DFT results

Compound; Symmetry; Theory; Remark; Result
Y2Ni8InSnAl4; C2/m; DFT-r2SCAN; -; cell volume (32 atoms) 497.4 Å³
tetragonal LaNiAl₆; P4/mmm, no. 123; DFT-r2SCAN; -; "volume of the unit cell 148.6 Å³; number of atoms in the cell 8"
wurtzite zinc telluride; P6₃mc, no. 186; optB88-vdW; -; cell volume V (4 atoms) 120.2 Å³
hexagonal SnGe; P6₃/mmc, no. 194; GFN1-xTB (tight binding); doubtful: it relaxed to a cell whose proportions differ from the given one's by over 8%; cell volume V (4 atoms) 85.56 Å³
rhombohedral TaTi₃V₆Cu₂; R3m, no. 160; DFT-HSE06; -; "unit cell volume (hexagonal axes, Z = 3) 513.8 Å³; volume per atom 14.27 Å³"
Li4RhPdCd2; P-4m2; DFT-r2SCAN; -; "conventional cell volume 125.0 Å³; number of atoms in the cell 8"
Al4NP2As; Pm; DFT-PBEsol; -; unit cell volume (8 atoms) 143.3 Å³
orthorhombic TiNi₅; Cmmm, no. 65; DFT-PBEsol; -; volume of the conventional unit cell (Z = 2) 131.6 Å³
monoclinic Cs₃SnPTe₂; P2₁/c, no. 14; r²SCAN+rVV10; -; unit cell volume (Z = 4) 1184 Å³
Li4Mg2SiSn; Cmm2; DFT-PBEsol; -; "unit cell volume 553.8 Å³; number of atoms in the cell 32; volume per atom 17.30 Å³"
trigonal tantalum hemicarbide (Ta₂C); P-31m, no. 162; DFT-r2SCAN; -; "unit cell volume 124.1 Å³; number of atoms in the cell 9; volume per atom 13.79 Å³"
MnP-type platinum monogermanide; Pnma, no. 62; DFT-PBEsol; -; "unit cell volume 129.3 Å³; number of formula units Z 4"
Cu3TiTe4; P-43m; r²SCAN+rVV10; -; conventional cell volume (Z = 1) 200.0 Å³
monoclinic In₅Ga₃P₈; C2/m, no. 12; DFT-r2SCAN; -; "unit-cell volume 615.8 Å³; number of formula units Z 2"
cubic Mg₃GeN; Pm-3m, no. 221; DFT-r2SCAN; -; unit cell volume (Z = 1) 76.06 Å³
rhombohedral Mg₂HgZnTe₄; R3m, no. 160; PET-MAD-S 1.6 (machine-learned potential); -; "cell volume (hexagonal axes) 788.0 Å³; number of formula units Z 3"
α-lead(II) oxide; -; MACE-MPA-0+D3(BJ) (machine-learned potential); -; cell volume V (4 atoms) 83.71 Å³
trigonal WCo₂Cu; P3m1, no. 156; EAM (force field); -; "unit cell volume 52.75 Å³; number of formula units Z 1"
Si2GeSn; R3m; SevenNet-0 (machine-learned potential); -; "conventional cell volume (hexagonal axes) 293.0 Å³; number of formula units Z 3; volume per atom 24.41 Å³"
Y5CS5; C2/m; DFT-PBEsol; -; "unit cell volume 469.3 Å³; number of atoms in the cell 22"
cubic zinc disulfide (ZnS₂); Pa-3, no. 205; HSEsol; -; "cell volume 204.6 Å³; number of atoms in the cell 12; volume per atom 17.05 Å³"
C14 HfAl₂; P6₃/mmc, no. 194; DFT-r2SCAN; -; volume of the conventional unit cell (12 atoms) 204.3 Å³
cubic indium nitride (InN); F-43m, no. 216; r²SCAN+rVV10; -; cell volume V (8 atoms) 123.8 Å³
Ni3Ga7; Im-3m; DFT-r2SCAN; -; cell volume (40 atoms) 585.2 Å³